Calculations on BaIrGe in No. 198 with DFT-r2SCAN yield a colour CIELAB (L*) of 74, a colour CIELAB (a*) of -2, a colour CIELAB (b*) of 2 and a colour CIELAB (C*) of 3.
Calculations on Mg on In's site in InGaS3 in Cmc21 with r²SCAN+rVV10 with HSE06 band edges (remark: further charges may be stable) yield an emission width at 300 K (electron capture at charge 0) of 0.40 eV.
Calculations on Tl2SnTe3 in No. 62 with r²SCAN+rVV10 yield an energy above hull of 0.0 meV/atom, a cohesive energy of 2.93 eV/atom, a density of 7.44 g/cm³ and a formation energy with spin-orbit coupling of -0.273 eV/atom. When it is measured, the density is 7.53 g/cm³ (orthorhombic, directly measured).
Calculations on Pd3Al in No. 140 with DFT-r2SCAN yield a resistivity times mean free path along worst axis of 15.2 ×10⁻¹⁶ Ω m².
With DFT-HSE06, we obtain for Pb2MnWO6 in No. 14 (remark: not the ground state; doubtful) a hole mass (harmonic mean over directions) of 0.836 m_e.
Calculations on tetragonal scheelite BiVO4 in I41/a with DFT-HSE06 yield a calculated band gap of 3.24 eV.
Calculations on electrons in Cu2MgSiS4 in Pmn21 with HSE06+SOC yield a highest power factor over relaxation time (300 K) of 12 ×10¹⁰ W/(m K² s), a highest power factor over relaxation time (600 K) of 32 ×10¹⁰ W/(m K² s) and a highest power factor over relaxation time (900 K) of 49 ×10¹⁰ W/(m K² s).
Calculations on cubic double perovskite Sr2AlNbO6 ([110] axis strained uniaxially by +0.8%) with PET-OMat-S (machine-learned potential) yield an energy relative to the unstrained cell of 0.626 meV/atom and a uniaxial stress, positive in tension of 2.026 GPa.
Calculations on SnNbTe2 in No. 187 with r²SCAN+rVV10 yield a permittivity at 633 nm (ε1) of 6.4 and a permittivity at 633 nm (ε2) of 15.
Calculations on Li on Be's site in Be2Ge2As3P in C2 (in the growth that favours it most) with r²SCAN with HSE06 band edges yield a formation energy with Fermi level at valence band top (charge 0) of 1.36 eV and a formation energy with Fermi level at valence band top (charge -1) of 1.40 eV.
Calculations on GdAlH6 in No. 166 with DFT-r2SCAN yield an electron effective mass of 0.42 m_e.
With DFT-r2SCAN, we obtain for RbNaMg3O4 in No. 8 a density of 3.27 g/cm³, an energy above competing phases of 61 meV/atom and a cohesive energy of 4.37 eV/atom.
With HSE06+D3, we obtain for C2H6Zn in No. 14 (pressure: 3 GPa) a volume of 8.1 Å³/atom.
With r²SCAN+U, we obtain for Na5MnO4 in No. 31 a bulk over shear modulus of 1.92, a longitudinal sound speed of 5.88 km/s, a transverse sound speed of 3.26 km/s, a mean sound speed of 3.63 km/s, a Debye temperature of 456 K and a minimum lattice thermal conductivity of 1.2 W/(m K).
Calculations on Ti3Ag2In3 in Immm with DFT-r2SCAN yield a mean Bader charge (Ti) of 0.94 e, a mean Bader charge (Ag) of -0.60 e and a mean Bader charge (In) of -0.54 e.
Calculations on Ti4FeCo3 in No. 139 (I4/mmm ordering, 50% unlike pairs) with PET-OMat-S (machine-learned potential) yield a formation energy of -0.40 eV/atom.
Calculations on ordered Cs0.5K0.5CdSb in No. 164 with r²SCAN+rVV10 yield an electron density of states mass of 0.11 m_e, an effective density of conduction states at 300 K of 8.6e+17 per cm³, a distance to the next conduction band of 0.11 eV, a hole mass of 0.33 m_e, a hole density of states mass of 0.82 m_e and an effective density of valence states at 300 K of 1.9e+19 per cm³.
With r²SCAN+U, we obtain for Cs2PuBr2Cl4 in No. 139 a sizes of spin moments (with spin-orbit coupling, Pu) of 3.70 μB.
With DFT-r2SCAN, we obtain for Nb2FeRu5B2 in No. 127 a largest spin moment within a sphere of 3.22 μB, a mean spin splitting in the top 1 eV of filled states of 0.018 eV, a mean spin splitting in the bottom 1 eV of empty states of 0.014 eV, a largest spin polarisation of a current of 0.0 % and a best other order less best altermagnet of 12 meV per magnetic atom.
With r²SCAN+rVV10, we obtain for Ba2CeThS6 in No. 14 a nearest neighbours (Ce–S) of 2.70 Å, a nearest neighbours (Th–S) of 2.75 Å and a nearest neighbours (Ba–S) of 3.14 Å.
Calculations on CaGeO3 in No. 88 with DFT-r2SCAN yield an electron density of states mass of 0.42 m_e, an effective density of conduction states at 300 K of 6.8e+18 per cm³, a distance to the next conduction band of 1.55 eV, a hole mass of 7.8 m_e, a hole density of states mass of 8.4 m_e and an effective density of valence states at 300 K of 6.1e+20 per cm³.
Calculations on MgMn2(BO3)2 in R-3 with r²SCAN+U yield an elastic constant (C11) of 306 GPa, an elastic constant (C12) of 120 GPa, an elastic constant (C13) of 64.5 GPa, an elastic constant (C33) of 185 GPa, an elastic constant (C44) of 37.7 GPa and an elastic constant (C14) of -22.3 GPa.
With r²SCAN+rVV10, we obtain for LaHgTc2O8 in No. 164 a resistivity times mean free path along worst axis of 113 ×10⁻¹⁶ Ω m² and a spin polarisation of current of 100 %.
Calculations on La3Ag2Ga in P4/mmm with DFT-r2SCAN yield a resistivity times mean free path along worst axis of 18.4 ×10⁻¹⁶ Ω m² and a spin polarisation of current of -12 %.